DFT results

| Formula | Symmetry | Functional | Result |
|---|---|---|---|
| LiLa$_{2}$Rh$_{4}$As$_{3}$ | No. 115 | r2SCAN meta-GGA | free-carrier plasma energy without interband screening 2.55 eV; minimum principal-axis bare plasma energy ħω_p,min 1.86 eV; first (lowest) plasmon energy 14.45 eV; solar absorptivity of the opaque material 49 %; daylight transmittance of a 10 nm film 28 %; hyperbolic bandwidth 0.00 eV |
| SrF | Fddd | r2SCAN meta-GGA | free-carrier plasma energy without interband screening 1.60 eV; minimum principal-axis bare plasma energy ħω_p,min 1.31 eV; first (lowest) plasmon energy 2.89 eV; width Δ(ħω) of the transparency band above the plasmon 0.96 eV; quasi-static Q$_{LSPR}$ (−ε$_{1}$/ε$_{2}$) at 633 nm 1.1; solar absorptivity of the opaque material 50 % |
| BaIr2Ge2 | Fddd | r2SCAN meta-GGA | free-carrier plasma energy without interband screening 2.41 eV; minimum principal-axis bare plasma energy ħω_p,min 1.91 eV; first (lowest) plasmon energy 12.81 eV; solar absorptivity of the opaque material 55 %; daylight transmittance of a 10 nm film 36 %; hyperbolic bandwidth 0.00 eV |
| La2ScGa | P21/m | r2SCAN meta-GGA | free-carrier plasma energy without interband screening 1.95 eV; minimum principal-axis bare plasma energy ħω_p,min 1.50 eV; first (lowest) plasmon energy 12.42 eV; quasi-static Q$_{LSPR}$ (−ε$_{1}$/ε$_{2}$) at 633 nm 0.14; solar absorptivity of the opaque material 39 %; daylight transmittance of a 10 nm film 20 % |